DFT results

When VIr2Zn2 (space group Cmmm) is calculated with r²SCAN, the Fermi-level density of states g(E_F) in the presence of SOC is 0.52 per eV per atom and the E_coh (SOC) is 4.43 eV per atom.
We ran r²SCAN on Mo1 Pd1 Pt4 (space group C2/m, no. 12) and found that its Fermi-level density of states g(E_F) in the presence of SOC is 1.04 per eV per atom.
When AcAgPb (space group P63mc) is calculated with r²SCAN, the Fermi-level density of states g(E_F) in the presence of SOC is 0.12 per eV per atom.
When K2PdPo2 (space group Immm) is calculated with r2SCAN+rVV10, the Fermi-level density of states g(E_F) in the presence of SOC is 0.21 per eV per atom.
We ran r²SCAN on Ca1 Ga4 Mg1 Pt2 (space group Amm2, no. 38) and found that its Fermi-level density of states g(E_F) in the presence of SOC is 0.32 per eV per atom.
When Ra2CaPaO6 (space group C2/m) is calculated with r²SCAN, the Fermi-level density of states g(E_F) in the presence of SOC is 0.74 per eV per atom.
We ran r²SCAN on Ba1 Fe3 Sn6 (space group Cmcm, no. 63) and found that its Fermi-level density of states g(E_F) in the presence of SOC is 0.43 per eV per atom.
When Ba4 Bi8 Pd1 (space group Pmm2, no. 25) is calculated with r2SCAN+rVV10, the Fermi-level density of states g(E_F) in the presence of SOC is 0.45 per eV per atom.
When Au1 Pt2 Y3 (space group Cmmm, no. 65) is calculated with r²SCAN, the Fermi-level density of states g(E_F) in the presence of SOC is 0.59 per eV per atom.
We ran r²SCAN on Hf1 Ru3 Zr2 (space group P4/mmm, no. 123) and found that its Fermi-level density of states g(E_F) in the presence of SOC is 0.22 per eV per atom and its E_coh (SOC) is 6.69 eV per atom.
We ran r²SCAN on Ir3 Ru1 Y4 (space group I4/mmm, no. 139) and found that its Fermi-level density of states g(E_F) in the presence of SOC is 0.37 per eV per atom and its E_coh (SOC) is 5.92 eV per atom.